## LaCuSnSe2S [Cmcm]
r²SCAN results
formation energy relative to the convex hull: 120 meV per atom
atomization energy per atom: 4.31 eV/atom
density: 5.73 g/cc
ΔHf (incl. SOC): -1.122 eV/atom